Crystal  Space group  Functional  M_tot per f.u. [μB]
CoSrF4  P21  r²SCAN+U  0.00